Simulation summary

Within r2SCAN, a (110)-oriented surface of rock-salt SrO [Fm3̄m] (outermost layer half a plane of SrO, subsurface SrO) is found to have a displacement of surface strontium atoms away from the middle of the slab of -0.17 Å and a displacement of surface oxygen atoms away from the middle of the slab of -0.24 Å.

ordered ScPt₂Ga₀.₅Al₀.₅ [P3̄m1] was studied in r2SCAN, where its real permittivity ε′ at 633 nm equals 3.1 and its imaginary permittivity ε″ at 633 nm equals 14.

A random alloy of Cu0.125Ag0.875AlS2 [I-42d] was studied in r2SCAN, where its atomic volume equals 20.9 Å^3/atom.

Within r2SCAN+D3(BJ), Hf1 S4 Se6 Sn4 [P3m1] ((0001) in-plane biaxial strain of +2%, no out-of-plane cell relaxation) is found to have a computed minimum direct band gap of 1.308 eV.

Within r2SCAN+U, Co3 Li3 Mn1 O8 [C2/m] is found to have a formation enthalpy of -1.72 eV atom⁻¹.

Within r2SCAN, Pd3Cu7 [C2/m] is found to have a real permittivity ε′ at 633 nm of -10 and an imaginary permittivity ε″ at 633 nm of 16.

Nowotny–Juza LiZnAs was studied in r2SCAN + spin-orbit coupling, where its σ/τ (undoped, 600 K) equals 5.5e-05 ×10¹⁸ per Ω m s and its σ/τ (undoped, 900 K) equals 0.0042 ×10¹⁸ per Ω m s.

Within r2SCAN, Zr2GaSi [P21/m] is found to have a C46 of 27.7 GPa.